Calculated properties

| Compound | Space group | System | Method | Result | measured |
|---|---|---|---|---|---|
| SiO$_2$ (silica) | R32 | element: O | r²SCAN, harmonic | r2SCAN ratio of the top to the bottom of the first phonon gap (1 if gapless) 1.04; zero-point energy (r2SCAN) 105.7 meV/atom; lattice vibrational entropy (r2SCAN, T = 298 K) 42.0 J/(mol K); average vibrational frequency of O (r2SCAN) 549 cm-1; O-sublattice mean force constant at the r2SCAN level 417 N/m | SiO2 (quartz, P3121): standard entropy 41.84 J/(mol K) (298.15 K) |
| GaCd$_2$CuSe$_4$ | I$\bar{4}$2m | - | r²SCAN, harmonic | r2SCAN ratio of the top to the bottom of the first phonon gap (1 if gapless) 1.07; zero-point energy (r2SCAN) 25.4 meV/atom; lattice vibrational entropy (r2SCAN, T = 298 K) 319.2 J/(mol K) | - |
| AgPt2S3 | P-3m1 | element: Ag | r²SCAN, harmonic | r2SCAN ratio of the top to the bottom of the first phonon gap (1 if gapless) 1.32; zero-point energy (r2SCAN) 38.2 meV/atom; lattice vibrational entropy (r2SCAN, T = 298 K) 190.2 J/(mol K); average vibrational frequency of Ag (r2SCAN) 84 cm-1; Ag-sublattice mean force constant at the r2SCAN level 50 N/m; RMS displacement of Ag along one axis at 0 K (r2SCAN) 0.0465 Å | - |
| CuVF5 | C2/c | - | harmonic phonons (r²SCAN, with PBEsol+U's Born charges) | r2SCAN ratio of the top to the bottom of the first phonon gap (1 if gapless) 1; zero-point energy (r2SCAN) 53.7 meV/atom; lattice vibrational entropy (r2SCAN, T = 298 K) 166.6 J/(mol K); harmonic phonon specific heat C$_{ph}$ at 298 K using the r2SCAN functional 144.9 J/(mol K) | - |
| Al5C3N | P63/mmc | - | r²SCAN, harmonic | r2SCAN ratio of the top to the bottom of the first phonon gap (1 if gapless) 1; zero-point energy (r2SCAN) 89.4 meV/atom; lattice vibrational entropy (r2SCAN, T = 298 K) 110.7 J/(mol K) | - |
| Be32OSe31 | P-43m | element: O | r²SCAN, harmonic | r2SCAN ratio of the top to the bottom of the first phonon gap (1 if gapless) 1.37; zero-point energy (r2SCAN) 61.2 meV/atom; lattice vibrational entropy (r2SCAN, T = 298 K) 1350 J/(mol K); average vibrational frequency of O (r2SCAN) 377 cm-1; O-sublattice mean force constant at the r2SCAN level 146 N/m; RMS displacement of O along one axis at 0 K (r2SCAN) 0.0561 Å | - |
| Sr8CeZr7O24 | P-1 | - | r²SCAN, harmonic | r2SCAN ratio of the top to the bottom of the first phonon gap (1 if gapless) 1.31; zero-point energy (r2SCAN) 54.5 meV/atom; lattice vibrational entropy (r2SCAN, T = 298 K) 940 J/(mol K) | - |
| defect chalcopyrite zinc thiogallate (ZnGa2S4) | - | - | r²SCAN, harmonic | r2SCAN ratio of the top to the bottom of the first phonon gap (1 if gapless) 1.2; zero-point energy (r2SCAN) 42.4 meV/atom; lattice vibrational entropy (r2SCAN, T = 298 K) 195.3 J/(mol K) | - |
| W$_{11}$Sc$_9$Ge$_4$Si$_{12}$ | Pm | element: Ge | r²SCAN, harmonic | r2SCAN ratio of the top to the bottom of the first phonon gap (1 if gapless) 1.07; zero-point energy (r2SCAN) 44.5 meV/atom; lattice vibrational entropy (r2SCAN, T = 298 K) 925 J/(mol K); average vibrational frequency of Ge (r2SCAN) 222 cm-1; Ge-sublattice mean force constant at the r2SCAN level 229 N/m; RMS displacement of Ge along one axis at 0 K (r2SCAN) 0.0346 Å | - |
| OsAsP | Pmn2$_1$ | - | r²SCAN, harmonic | r2SCAN ratio of the top to the bottom of the first phonon gap (1 if gapless) 1.05; zero-point energy (r2SCAN) 46.9 meV/atom; lattice vibrational entropy (r2SCAN, T = 298 K) 72.9 J/(mol K) | - |
| Zn2CoMn9N12 | Fmmm | - | r²SCAN, harmonic | r2SCAN ratio of the top to the bottom of the first phonon gap (1 if gapless) 1.04; zero-point energy (r2SCAN) 60.6 meV/atom; lattice vibrational entropy (r2SCAN, T = 298 K) 449 J/(mol K); harmonic ρc_v(298 K) from r2SCAN 3.66 MJ/(m³·K) | - |
| α-BiB3O6 | C2 | - | r²SCAN, harmonic | r2SCAN ratio of the top to the bottom of the first phonon gap (1 if gapless) 1.02; zero-point energy (r2SCAN) 112.2 meV/atom; lattice vibrational entropy (r2SCAN, T = 298 K) 149 J/(mol K) | - |
| PdTl$_2$As$_4$Se$_8$ | P$\bar{1}$ | - | r²SCAN+rVV10, harmonic | r2SCAN ratio of the top to the bottom of the first phonon gap (1 if gapless) 1.23; zero-point energy (r2SCAN) 23.7 meV/atom; lattice vibrational entropy (r2SCAN, T = 298 K) 657 J/(mol K) | - |
| AlAsO$_3$ (aluminum arsenite) | R$\bar{3}$ | - | r²SCAN+rVV10, harmonic | r2SCAN ratio of the top to the bottom of the first phonon gap (1 if gapless) 1.05; zero-point energy (r2SCAN) 81.5 meV/atom; lattice vibrational entropy (r2SCAN, T = 298 K) 72.5 J/(mol K) | - |
| RhLa$_2$ | Pnnm | - | r²SCAN, harmonic | r2SCAN ratio of the top to the bottom of the first phonon gap (1 if gapless) 1; zero-point energy (r2SCAN) 14.8 meV/atom; lattice vibrational entropy (r2SCAN, T = 298 K) 153.9 J/(mol K) | - |
| Ca5ZnO6 | C2/m | element: Zn | r²SCAN, harmonic | r2SCAN ratio of the top to the bottom of the first phonon gap (1 if gapless) 1; zero-point energy (r2SCAN) 53.0 meV/atom; lattice vibrational entropy (r2SCAN, T = 298 K) 266 J/(mol K); average vibrational frequency of Zn (r2SCAN) 98 cm-1; Zn-sublattice mean force constant at the r2SCAN level 61 N/m; RMS displacement of Zn along one axis at 0 K (r2SCAN) 0.0591 Å | - |